Hf3Mn2Rh (P4/mmm) by r2SCAN -> mean Bader charge (Hf) 1.28 e, mean Bader charge (Mn) -1.15 e, mean Bader charge (Rh) -1.54 e